compound & symmetry & functional & result \\
\hline
Cs4Cd2I3Br5 & P1 & r²SCAN+rVV10 & volume of the unit cell 604.1 Å³; number of formula units Z 1; volume per atom 43.15 Å³ \\
Nb10MnRe & I4/mmm, #139 & optB88-vdW & unit-cell volume (Z = 2) 411.2 Å³ \\
Sc3MoC3 & Cmcm, #63 & r2SCAN & unit cell volume (28 atoms) 393.1 Å³ \\
YCu2O4 & C2/c, #15 & r2SCAN & unit cell volume (Z = 4) 303.5 Å³ \\
AgYSe2 & P3m1 & PBEsol & volume of the conventional unit cell 106.5 Å³; number of atoms in the cell 4; volume per atom 26.61 Å³ \\
La2RuAlO6 & R-3 & PBEsol & cell volume V (hexagonal axes) 344.1 Å³; number of formula units Z 3 \\
CrAl2 & Cmcm & r2SCAN & unit cell volume 177.7 Å³; number of atoms in the cell 12 \\
IrCu3N & Pm-3m, #221 & PBEsol & volume of the unit cell (Z = 1) 55.43 Å³ \\
CaI2·H2O & Imm2, #44 & r²SCAN+rVV10 & cell volume 257.9 Å³; number of atoms in the cell 12 \\
Mo4W5 & P-3m1, #164 & r²SCAN+SOC & cell volume V (Z = 1) 142.1 Å³ \\
rocksalt TaC & - & PET-MAD-S 1.6 (machine-learned potential) & unit cell volume (8 atoms) 88.81 Å³ \\
Sr2UCdO6 & Fm-3m, #225 & MACE-MPA-0 (machine-learned potential) & unit cell volume 643.3 Å³; number of formula units Z 4 \\